compound & space group & theory & remark & result \\
\hline
BiPdLa & F-43m, no. 216 & DFT-r2SCAN & - & κ_lat along the a axis at 300 K from the phonon Boltzmann equation in r2SCAN 2.67 W/m-K; κ_lat,b (300 K, BTE, r2SCAN) 2.67 W/m-K; c-axis phonon thermal conductivity κph at T = 300 K (Boltzmann transport equation, r²SCAN meta-GGA) 2.67 W/m-K; phonon mean free path at which the normalized cumulative κL reaches 0.5 (BTE with r2SCAN, T = 300 K) 16.9 nm; average lattice thermal conductivity κL at 300 K without isotope scattering (Boltzmann transport equation, r2SCAN) 2.69 W/m-K; four-phonon contribution to the total scattering rate of heat-carrying phonons at 300 K (BTE, r2SCAN) 17.0 % \\
AlNaTe2 & I4/mcm, no. 140 & r2SCAN+rVV10 & - & κ_lat along the a axis at 300 K from the phonon Boltzmann equation in r2SCAN 0.53 W/m-K; κ_lat,b (300 K, BTE, r2SCAN) 0.53 W/m-K; c-axis phonon thermal conductivity κph at T = 300 K (Boltzmann transport equation, r²SCAN meta-GGA) 1.97 W/m-K; phonon mean free path at which the normalized cumulative κL reaches 0.5 (BTE with r2SCAN, T = 300 K) 4.8 nm; average lattice thermal conductivity κL at 300 K without isotope scattering (Boltzmann transport equation, r2SCAN) 1.02 W/m-K; four-phonon contribution to the total scattering rate of heat-carrying phonons at 300 K (BTE, r2SCAN) 32.7 % \\
double perovskite TaAlSr2O6 & - & DFT-r2SCAN & - & κ_lat along the a axis at 300 K from the phonon Boltzmann equation in r2SCAN 9.20 W/m-K; κ_lat,b (300 K, BTE, r2SCAN) 9.20 W/m-K; c-axis phonon thermal conductivity κph at T = 300 K (Boltzmann transport equation, r²SCAN meta-GGA) 9.20 W/m-K; phonon mean free path at which the normalized cumulative κL reaches 0.5 (BTE with r2SCAN, T = 300 K) 7.0 nm; average lattice thermal conductivity κL at 300 K without isotope scattering (Boltzmann transport equation, r2SCAN) 9.22 W/m-K; four-phonon contribution to the total scattering rate of heat-carrying phonons at 300 K (BTE, r2SCAN) 15.6 % \\
CoLa2BaS5 & I4/mcm, no. 140 & DFT-r2SCAN & without scattering by spins & κ_lat along the a axis at 300 K from the phonon Boltzmann equation in r2SCAN 1.53 W/m-K; κ_lat,b (300 K, BTE, r2SCAN) 1.53 W/m-K; c-axis phonon thermal conductivity κph at T = 300 K (Boltzmann transport equation, r²SCAN meta-GGA) 1.52 W/m-K; average lattice thermal conductivity κL at 300 K without isotope scattering (Boltzmann transport equation, r2SCAN) 1.53 W/m-K; lattice thermal conductivity along the most conductive direction at 300 K (BTE, r2SCAN) 1.53 W/m-K \\
WLu6O12 & R-3, no. 148 & DFT-r2SCAN & - & κ_lat along the a axis at 300 K from the phonon Boltzmann equation in r2SCAN 3.83 W/m-K; κ_lat,b (300 K, BTE, r2SCAN) 3.83 W/m-K; c-axis phonon thermal conductivity κph at T = 300 K (Boltzmann transport equation, r²SCAN meta-GGA) 5.02 W/m-K; phonon mean free path at which the normalized cumulative κL reaches 0.5 (BTE with r2SCAN, T = 300 K) 61.3 nm; average lattice thermal conductivity κL at 300 K without isotope scattering (Boltzmann transport equation, r2SCAN) 4.23 W/m-K; four-phonon contribution to the total scattering rate of heat-carrying phonons at 300 K (BTE, r2SCAN) 14.6 % \\
Cd2Cs2S3 & C2/m, no. 12 & DFT-r2SCAN & - & κ_lat along the a axis at 300 K from the phonon Boltzmann equation in r2SCAN 0.52 W/m-K; κ_lat,b (300 K, BTE, r2SCAN) 0.77 W/m-K; c-axis phonon thermal conductivity κph at T = 300 K (Boltzmann transport equation, r²SCAN meta-GGA) 0.43 W/m-K; phonon mean free path at which the normalized cumulative κL reaches 0.5 (BTE with r2SCAN, T = 300 K) 2.8 nm; average lattice thermal conductivity κL at 300 K without isotope scattering (Boltzmann transport equation, r2SCAN) 0.56 W/m-K; four-phonon contribution to the total scattering rate of heat-carrying phonons at 300 K (BTE, r2SCAN) 23.3 % \\